Simulation summary

| compound | space group | functional | result |
|---|---|---|---|
| InMnBr3 | Pnma, no. 62 | r2SCAN+U+rVV10 | principal component of the electric field gradient at the manganese site 0.99 ×10²¹ V/m²; electric field gradient asymmetry η at the manganese nucleus 0.88; abs(C_Q) for Mn 7.91 MHz; frequency of the uppermost Mn NQR line 2.13 MHz; principal component of the electric field gradient at the indium site -2.35 ×10²¹ V/m²; electric field gradient asymmetry η at the indium nucleus 0.30 |
| Zr4InSnC2 | P-6m2 | r²SCAN | principal component of the electric field gradient at the indium site -26.3 ×10²¹ V/m²; electric field gradient asymmetry η at the indium nucleus 0.00; abs(C_Q) for In 490 MHz; frequency of the uppermost In NQR line 81.7 MHz; principal component of the electric field gradient at the tin site -32.3 ×10²¹ V/m²; electric field gradient asymmetry η at the tin nucleus 0.00 |